DFT results

VO(OH) [Pc]
functional: r²SCAN+U
E(lowest non-altermagnetic order) − E(lowest altermagnetic order): -34.7 meV per magnetic atom

tetragonal BaCa₂YPt [P4/mmm]
functional: r2SCAN meta-GGA
cell volume per atom: 37.1 Å³ per atom

tetragonal NdZnSbO [P4/nmm]
functional: r²SCAN+rVV10
E_form: -1.87 eV/atom

tetragonal Ag₄Au₅Al [P4/mmm]
functional: r2SCAN meta-GGA
Fermi-level DOS including spin-orbit effects: 0.25 per eV per atom

orthorhombic LuIn₂Ga₂N₅ [Imm2]
functional: DFT-LDA
CBM effective mass: 0.13 m_0

orthorhombic BiMnO₄ [Cmmm]
functional: HSE06 hybrid DFT
max abs(m) in Mn atomic spheres: 3.23 Bohr magnetons

(112̄0) hexagonal Co₃Ag surface [P6̄m2], 3.9 Å film
functional: PBEsol+DMFT
maximum dynamically screened moment of a d shell in the paramagnetic state: 1.500 Bohr magnetons
maximum instantaneous local moment of a d shell: 1.833 Bohr magnetons
quasiparticle mass renormalisation: 4.670

EuNbO3 [Imma], (011) surface, ending in half a plane of Nb over O
functional: r2SCAN meta-GGA
Nb surface-atom displacement along the outward normal, referenced to the slab center: -0.52 angstrom

tetragonal CeNi₂Si₂ [I4/mmm]
functional: r2SCAN meta-GGA
remark: metallic, and in good metals electrons carry most of the heat
ratio of bulk modulus to shear modulus: 1.91
longitudinal wave speed cL: 5.87 km s⁻¹
transverse wave speed cT: 3.26 km s⁻¹
average elastic wave velocity vm: 3.63 km s⁻¹
characteristic Debye temperature Θ: 435 K
lower limit of lattice thermal conductivity: 1.1 W/m·K

hexagonal Sc₂Be₅C₄ [P6₃/mmc]
functional: r2SCAN meta-GGA
G: 176 GPa
Young's modulus E: 400 GPa

PdSb2O4 [P4/ncc]
functional: r2SCAN meta-GGA
Fermi-level DOS including spin-orbit effects: 0.11 per eV per atom

Re (101̄1) covered by Li (110), coincidence cell 4
functional: r²SCAN+rVV10
work of separation: 2.49 J m-2
smallest cross-interface atomic separation: 2.70 angstrom
work function of Li minus that of Re: -1.91 eV